Computed values

With r2SCAN, we obtain for tetragonal ScSi<sub>2</sub> (I4<sub>1</sub>/amd, no. 141) a ħω_p of 4.8 eV, a Fermi-surface rms of the electron group velocity of 0.60 ×10⁶ m/s, an electron–phonon coupling-weighted log-average phonon energy ħω_log of 25 meV, a ħω̄_2 of 29 meV, a product λ⟨ω²⟩ of electron-phonon coupling strength and mean-square phonon energy of 420 meV² and a phonon energy at 50% of the integrated e-ph coupling strength λ of 27 meV.
With r2SCAN, we obtain for orthorhombic AgB<sub>3</sub>O<sub>5</sub> (Pna2<sub>1</sub>, no. 33) a ν of the strongest IR band of 992 1/cm, an integrated IR intensity (strongest peak) of 1467 km/mol, a total infrared absorption intensity of 8483 km/mol and a highest LO frequency of the IR-active modes of 1485 1/cm.
With r2SCAN, we obtain for tetragonal La<sub>2</sub>Ir<sub>4</sub>ZnSi<sub>3</sub> (P-4m2, no. 115) a Bader volume averaged over La sites of 19.4 Å3, a Bader volume averaged over Ir sites of 22.8 Å3, a Bader volume averaged over Zn sites of 12.1 Å3 and a Bader volume averaged over Si sites of 11.9 Å3.
Calculations on tin monosulfide (100) on top of silicon (111) with r2SCAN+rVV10 yield a shortest interatomic distance across the interface of 2.21 Å.
Calculations on cubic SrCaZnGe (F-43m, no. 216) with r2SCAN yield a plasma frequency of 0.81 eV, a root mean square (RMS) electron velocity on the Fermi surface of 3.76 ×10⁵ m/s and a product of resistivity and mean free path of 325 ×10⁻¹⁶ Ω m².
With r2SCAN, for the best-conducting or the mean polarisation, we obtain for tetragonal Ru<sub>4</sub>Al<sub>3</sub>B<sub>2</sub> (P4/mmm, no. 123) (remark: above a zero of ε1 at 0.93 eV that is too damped to count) a lowest plasmon energy for the electric field along the most conductive direction or averaged over directions of 23.71 eV.
Calculations on monoclinic AgPdCl<sub>6</sub> (C2/c, no. 15) with r2SCAN+rVV10 yield an electric field gradient (EFG) V<sub>zz</sub> at silver nuclei of -12.7 ×10²¹ V/m² and an Ag-site field-gradient asymmetry parameter of 0.14.
With r2SCAN+rVV10, we obtain for monoclinic LaBiZnO<sub>4</sub> (P2<sub>1</sub>/m, no. 11) a calculated band gap E<sub>g</sub> of 2.04 eV.
With r2SCAN, we obtain for rhombohedral Gd<sub>6</sub>WO<sub>12</sub> (R-3, no. 148) (at 600 K) a κ<sub>lat</sub> of 2.2 W/mK, a κ<sub>L</sub> (isotopically pure) of 2.2 W/mK, a lattice thermal conductivity at a grain size of 100 nm of 1.9 W/mK, a thermal diffusivity of the lattice of 0.81 mm²/s, an isochoric heat capacity per unit volume of 2.77 MJ/(m³ K) and a heat-capacity-weighted anharmonic linewidth (% of frequency) of 5.7.
With r2SCAN, we obtain for monoclinic Ba<sub>3</sub>Au<sub>3</sub>Ga (C2/m, no. 12) a number of electrons in occupied 5p states per Ba atom of 6.0, a barium 5p band centre (filled states only, Fermi level at zero) of -14.23 eV, a number of electrons in occupied 5d states per Au atom of 9.8, a gold 5d band centre (filled states only, Fermi level at zero) of -4.63 eV, a number of electrons in occupied 4s states per Ga atom of 1.6 and a gallium 4s band centre (filled states only, Fermi level at zero) of -5.88 eV.
Calculations on cubic CaEuFeNbO<sub>6</sub> (F-43m, no. 216) with HSE06 yield a largest unsigned sphere-projected magnetic moment among europium sites of 6.83 μ_B, a largest unsigned sphere-projected magnetic moment among iron sites of 4.03 μ_B and a largest unsigned sphere-projected magnetic moment among oxygen sites of 0.10 μ_B.
With r2SCAN, we obtain for monoclinic CsGdMo<sub>2</sub>O<sub>8</sub> (P2/c, no. 13) a B/G of 2.54, a longitudinal speed of sound of 3.35 km s⁻¹, a v<sub>t</sub> of 1.70 km s⁻¹, a v<sub>m</sub> of 1.91 km s⁻¹, a Debye temperature θ<sub>D</sub> of 223 K and a theoretical minimum κ<sub>L</sub> of 0.58 W/mK.